First-principles data

SrLa8Zr7N16 (P-1); DFT-r2SCAN; energy above competing phases 35 meV/atom; states at Fermi level 0.25 per eV per atom
AgCdInPo3 (Cm); r²SCAN+rVV10 (remark: with spin-orbit coupling); energy above competing phases 61 meV/atom
Mg2Zn5Al2O14H14Br4Cl2F4 (P-1); r²SCAN+rVV10; energy above competing phases 31 meV/atom
Zn3In2O4 (P-3m1); DFT-r2SCAN; energy above competing phases 13 meV/atom